Computed values

compound & symmetry & functional & theoretical density [g/cm3] & E$_{compound}$ − E$_{competing}$ phases [meV/atom] & crystal binding energy relative to isolated atoms [eV per atom] & density of states at the Fermi level [per eV per atom] \\
\hline
GdOs$_{2}$Al$_{2}$B & P4/mmm & r2SCAN meta-GGA & 10.36 & 15 & 6.17 & 0.35 \\
Mg$_{2}$VRh$_{4}$Al & Fd$\bar{3}$m & r2SCAN meta-GGA & 8.07 & 23 & 4.88 & 0.21 \\